First-principles data

compound & space group & case & method & remark & result \\
\hline
Cs2CuPbF6 & Fm-3m & - & SevenNet-l3i5 (machine-learned potential) & - & lowest zone-center optical phonon frequency (negative if imaginary) 65.05 1/cm \\
Pt impurity on the Ti site at the interface between C54-phase TiSi2(010) and Si(001) & - & 1.35×10¹⁴ atoms/cm² & hybrid DFT (HSE06) & another sort of site lies lower; an idealized interface; the same calculation in r2SCAN failed its lab check & electron Schottky barrier height shift, doped minus undoped 0.06 eV \\
Na2CaCdF6 & P21/c & - & DFT (r2SCAN) & - & calculated min. direct gap 5.75 eV \\
Sc2GaN & R-3m & neutral scandium vacancy defect, in the scandium-rich limit & DFT (r2SCAN) & - & formation energy before relaxation 4.61 eV; change in net magnetisation 0.0 Bohr magnetons \\
Ru2Rh3Pt2 & C2/m & - & hybrid DFT (HSE06) & - & E_form 0.01 eV atom⁻¹ \\
InSn5Te6 & C2/m & - & r2SCAN+rVV10 & - & principal EFG component Vzz at the In site -0.74 ×10²¹ V/m²; EFG asymmetry parameter η at the In site 0.03; In quadrupolar coupling constant CQ (absolute value) 13.7 MHz; frequency of the uppermost In NQR line 2.29 MHz \\
Zr2Te5 & P21/m & - & r2SCAN+rVV10 & - & volume 30.9 Å3/atom \\
BaSrSeF2 & P4mm & - & r2SCAN+rVV10 & - & 5p-projected electron count per Ba site in the occupied bands 6.0; VBM-referenced center of mass of the occupied Ba 5p partial DOS -12.16 eV; 4p-projected electron count per Se site in the occupied bands 5.4; VBM-referenced center of mass of the occupied Se 4p partial DOS -0.73 eV; 2p-projected electron count per F site in the occupied bands 5.8; VBM-referenced center of mass of the occupied F 2p partial DOS -4.90 eV \\
P2N7H12Br & P-1 & - & r2SCAN+rVV10 & - & dE_g/dP 127 meV/GPa; calculated dE_g/d ln V -1.88 eV; calculated volume deformation potential of the minimum direct band gap -1.88 eV; bulk modulus 14.8 GPa \\
ordered CaGe0.5Si0.5 & P21/m & - & DFT (r2SCAN) & - & principal EFG component Vzz at the Ge site -9.41 ×10²¹ V/m²; EFG asymmetry parameter η at the Ge site 0.73; Ge quadrupolar coupling constant CQ (absolute value) 44.6 MHz; frequency of the uppermost Ge NQR line 7.10 MHz; principal EFG component Vzz at the Si site -3.98 ×10²¹ V/m²; EFG asymmetry parameter η at the Si site 0.77 \\
CuFeCl3I & P1 & - & hybrid DFT (HSE06) & not the ground state & calculated energy gap 1.80 eV \\
Lu2O2(SO4) & C2/c & - & hybrid DFT (HSE06) & - & calculated min. direct gap 7.32 eV \\
CeHf7O16 & P1 & - & AMSET (on r2SCAN's bands) & - & μh (photodiode) 7.2 cm² V⁻¹ s⁻¹ \\
Co6VSi4 & P-6m2 & - & DFT-PBEsol & - & volume 11.2 Å3/atom \\
Mg2Cu contact to silicon(100) & - & - & DFT (r2SCAN) & - & specific interfacial energy 0.70 J/m² \\
BaSeO3 & P21/m & - & DFT (r2SCAN) & - & bulk/shear modulus ratio 1.90; longitudinal wave speed cL 4.13 km/s; sound velocity vT (shear mode) 2.30 km/s; mean sound velocity vm 2.56 km/s; ΘD 294 K; minimum lattice thermal conductivity κ_min 0.72 W/(m·K) \\
La2SiAs & Cmcm & - & r2SCAN+rVV10 & - & volume 28.1 Å3/atom \\
CaY2Te4 & P2/m & at 600 K & r2SCAN+rVV10 & - & third- to second-order force ratio F3/F2 in percent at classical thermal displacements 27; percentage contribution of four-phonon processes to the scattering of heat-carrying phonons 13; coherence contribution to lattice thermal conductivity in percent 8 \\
ThReB4 & Cmmm & - & r2SCAN with spin–orbit coupling & The undoped crystal's own electrons and holes change the coefficient by 10 μV/K or more up to 10²¹ per cm³ at 300 K, up to 10²¹ at 600 K and up to 10²¹ at 900 K, and the second set's often at heavier doping and lower temperature too. Those values, of which some even have their sign reversed, hang on the overlap, and on giving electrons and holes the same relaxation time. r2SCAN can close a real gap. HSE06 gives these bands no gap & thermoelectric power of the undoped crystal parallel to the a axis at 300 K -10 uV/K; thermoelectric power of the undoped crystal parallel to the a axis at 600 K -17 uV/K; thermoelectric power of the undoped crystal parallel to the a axis at 900 K -21 uV/K; undoped thermopower at 300 K with ∇T along b 2 uV/K; undoped thermopower at 600 K with ∇T along b 5 uV/K; undoped thermopower at 900 K with ∇T along b 5 uV/K \\
TaFe2B & Cmcm & - & DFT (r2SCAN) & - & B0 239 GPa \\
Na3HfV2Se6 & C2/m & - & DFT (r2SCAN) & - & 5d-projected electron count per Hf site in the occupied bands 2.6; 3d-projected electron count per V site in the occupied bands 3.7; VBM-referenced center of mass of the occupied V 3d partial DOS -1.30 eV; 4p-projected electron count per Se site in the occupied bands 4.9; VBM-referenced center of mass of the occupied Se 4p partial DOS -2.92 eV \\
Ag5CoF8 & I-4 & - & r2SCAN+U & - & mean atoms-in-molecules (AIM) charge on Ag 0.86 e; mean atoms-in-molecules (AIM) charge on Co 1.56 e; mean atoms-in-molecules (AIM) charge on F -0.73 e \\
cubic magnesium silicide (111) grown on tetragonal CaZnF4(001) & - & - & r2SCAN+rVV10 with HSE06 band edges & - & band offset VBM(Mg2Si) − VBM(CaZnF4) 6.73 eV; band offset CBM(Mg2Si) − CBM(CaZnF4) -0.560 eV \\
Ag5(PO4)Se & P4/nmm & - & DFT (r2SCAN) & - & Fröhlich coupling constant α for electrons 1.20; Eb (electron polaron) 29 meV; electron polaron effective mass 0.35 m_e; Fröhlich α (holes) 2.13; binding energy E_pol of a hole polaron 52 meV; polaron effective mass mp* (holes) 1.1 m_e \\
ordered Hf0.5Zr0.5B2 & Immm & - & DFT (r2SCAN) & - & ρλ product along the least favorable axis 23.7 ×10⁻¹⁶ Ω m² \\
Y3Ge2Si & Cmcm & (010)-oriented surface & DFT (r2SCAN) & - & non-dissociative N2 adsorption energy with the r2SCAN functional -0.93 eV \\
ordered W0.375Mo0.625 & P4mm & - & DFT-PBEsol & - & lowest zone-center optical phonon frequency (negative if imaginary) 73.53 1/cm; 300 K lattice-scattering resistivity in the basal plane 5.732 μΩ cm; phonon-induced electrical resistivity in the c direction at 300 K 7.239 μΩ cm; electron-phonon mass enhancement parameter λ 0.357; average distance an electron travels between collisions at 300 K 13.20 nm \\
IrCu8 & I4/mmm & - & DFT (r2SCAN) & - & mean Bader atomic volume of iridium 17.3 Å^3; mean Bader atomic volume of copper 11.1 Å^3 \\
ordered Hg0.5Zn0.5Te & Pmn21 & at a temperature of 300 K & r2SCAN+rVV10 & - & median heat-carrier MFP 10 nm; v_median of heat-carrying phonons 1.4 km/s; median heat-carrier lifetime 6.6 ps \\
hydroxylborite (Mg3(BO3)(OH)3) & - & hole carriers & r2SCAN with spin–orbit coupling & The holes are so heavy that they may hop rather than move in bands, which the calculation assumes & peak τ-scaled power factor σS²/τ at 300 K 6.5 ×10¹⁰ W/(m K² s); peak τ-scaled power factor σS²/τ at 600 K 7.5 ×10¹⁰ W/(m K² s); peak τ-scaled power factor σS²/τ at 900 K 7.4 ×10¹⁰ W/(m K² s) \\
LiAgSn2Br6 & R3 & - & r2SCAN+rVV10 & - & calculated energy gap 2.95 eV \\
Sc2Hf2N3 & C2/m & - & DFT (r2SCAN) & - & Fermi-level DOS projected onto Sc 3d orbitals (per eV per Sc atom) 0.46; Fermi-level DOS projected onto Hf 5d orbitals (per eV per Hf atom) 0.39; Fermi-level DOS projected onto N 2p orbitals (per eV per N atom) 0.044 \\